DFT results

r²SCAN gives a neutral O vacancy in PdTi2O6 (space group P42/mnm) (O-rich) a formation enthalpy of 1.76 eV.
r²SCAN predicts that a neutral tantalum antisite on the molybdenum site in MoNbP₃Ta (space group Cm, no. 8) (36-atom cell, from the pure elements) has a formation enthalpy of -0.79 eV.
PBEsol predicts that a neutral Rb vacancy in RbGaPH (space group P3m1) (36-atom cell, from the pure elements) has a formation enthalpy of 2.17 eV.
r2SCAN+D3(BJ) predicts that a neutral hydrogen interstitial in Al₂Ga₆S₃Se₅ (space group P3m1, no. 156) (48-atom cell, from the pure elements) has a formation enthalpy of 1.59 eV.
r²SCAN predicts that a neutral vacancy on the gallium sublattice in θ-CuGa₂ (space group P4/mmm, no. 123) (Ga-rich) has a formation enthalpy of 0.95 eV.
LDA gives a neutral Sc vacancy in YSc4 (space group C2/m) (30-atom cell, Y-rich) (remark: doubtful: it includes the strain energy of another functional's geometry) a formation enthalpy of 2.03 eV.
r²SCAN predicts that a neutral Al-on-Ga antisite (site 2 of 3) in Ga3AlP2As2 (space group Pm) (32-atom cell, from the pure elements) has a formation enthalpy of -0.36 eV.
r²SCAN predicts that a neutral vacancy on the oxygen sublattice in HfGeO₄ (hafnium germanate) (space group I4₁/amd, no. 141) (O-rich) has a formation enthalpy of 4.06 eV.
r²SCAN predicts that a neutral vacancy on the hafnium sublattice in CuHfSi₂ (space group P4/nmm, no. 129) (Hf-rich) has a formation enthalpy of 4.49 eV.
PET-OMat-S (machine-learned potential) predicts that a neutral vacancy on the calcium sublattice (site 1 of 4) in AgAuCa₄N₂ (space group Pm, no. 6) (32-atom cell, from the pure elements) has a formation enthalpy of 3.77 eV.
PBEsol gives a neutral vacancy on the nickel sublattice (site 3 of 7) in CoNi₁₄Pd (space group Amm2, no. 38) (48-atom cell, from the pure elements) a formation enthalpy of 1.71 eV.
r²SCAN predicts that a neutral native arsenic interstitial in AsFr₃ (space group P6₃/mmc, no. 194) (24-atom cell, As-rich) has a formation enthalpy of 1.08 eV.
r²SCAN predicts that a neutral vacancy on the titanium sublattice in Bi₂Ti₄O₁₁ (bismuth tetratitanate) (space group C2/m, no. 12) (site 4i at 0.12 0 0.53, Ti-rich) has a formation enthalpy of 12.29 eV.
HSE06 gives a neutral aluminum antisite on the platinum site in Al₃Ca₂Pt (space group P6₃/mmc, no. 194) (36-atom cell, from the pure elements) (remark: doubtful: it includes the strain energy of another functional's geometry) a formation enthalpy of 2.52 eV.
r²SCAN predicts that a neutral zirconium antisite on the hafnium site in AlHfInZr (space group P4mm, no. 99) (32-atom cell, from the pure elements) has a formation enthalpy of -0.28 eV.
rVV10 predicts that a neutral Ge vacancy (site 1 of 2) in Ge3SiC4 (space group P-6m2) (32-atom cell, from the pure elements) (remark: doubtful) has a formation enthalpy of 6.53 eV.